Simulation summary

monoclinic In₂Ge₂O₇ / DD-r2SCANH / calculated energy band gap: 5.08 eV; vs measured: band gap = 4.43 eV
Cs₄RbKAs₂ (#187) / r2SCAN+rVV10 shifted to the HSE06 gap / no(589 nm): 2.10 / nc(589 nm): 2.45
CuGa₂AsTe₂ (#119) / MPB, on r2SCAN+rVV10 with the gap of HSE06 / min. pitch of two adjacent waveguides operating at 1550 nm: 1008 nm
Na₂PtI₆ (#148) / rVV10 / average electron effective mass: 1.38 m₀
CaCuO₂ (#63) / r2SCAN meta-GGA / single-crystal elastic constant C11: 136 GPa / single-crystal elastic constant C12: 53.5 GPa / single-crystal elastic constant C13: 25.5 GPa / single-crystal elastic constant C22: 302 GPa / single-crystal elastic constant C23: 138 GPa / single-crystal elastic constant C33: 302 GPa
Ba₆AsTe₂At₃ (#12) / r2SCAN+rVV10 / minimum barium–arsenic bond distance d_min: 3.23 Å / minimum barium–tellurium bond distance d_min: 3.42 Å / minimum barium–astatine bond distance d_min: 3.63 Å
KFeMo₂O₈ (#15) / r2SCAN+U and HSE06 / strongest IR peak position: 780 cm-1 / intensity of the strongest IR band: 2179 km/mol / total intensity of the IR-active modes: 11650 km/mol / highest polar LO phonon frequency: 981 cm-1
W₂Mn₃Si (#166) / r2SCAN meta-GGA / DOS at the Fermi level (SOC included): 0.51 per eV per atom / cohesion energy calculated with SO coupling: 5.05 eV/atom
Pd4Pt4Cd (I4/mmm) / r2SCAN meta-GGA / net magnetic moment μ: 0.00 Bohr magnetons per atom
Na4BaP2 (R-3m) / HSE06 hybrid DFT / lowest zone-centre optic mode frequency (negative when imaginary): 65.93 cm-1
AsS₂ (#5), isolated sheet, 1L / optB86b-vdW / E_vac − E_CBM: 3.57 eV
P63/mmc Ti(0001) on P-31m CaSb2O6(10-12), fit 3 / r2SCAN+rVV10 (remark: this method failed a lab check: work of separation) / ideal work of separation (W_sep): 6.38 J/m²
Zr₅Ga₄ (#193) / r2SCAN meta-GGA / formation enthalpy: -0.62 eV/atom
CuScSnSe₃ (#12) / r2SCAN meta-GGA / average atomic basin volume of copper from Bader analysis: 15.1 Å3 / average atomic basin volume of scandium from Bader analysis: 10.9 Å3 / average atomic basin volume of tin from Bader analysis: 22.4 Å3 / average atomic basin volume of selenium from Bader analysis: 28.8 Å3
CaGaSn₂ (#139) / r2SCAN meta-GGA / abs. cross section per particle volume (small sphere in water, 400–700 nm): 9.3 μm²/μm³ / abs. cross section per particle volume (small sphere in water, 700–1350 nm): 3.6 μm²/μm³
anatase TiO₂ (#141), Ti monovacancy / HSE06 hybrid DFT (remark: further charges may be stable) / (3+/4+) charge transition level above the VBM: 0.49 eV / (3+/4+) charge transition level below the CBM: 3.18 eV / (0/3+) charge transition level above the VBM: 1.27 eV / (0/3+) charge transition level below the CBM: 2.39 eV / (4-/0) charge transition level above the VBM: 1.82 eV / (4-/0) charge transition level below the CBM: 1.85 eV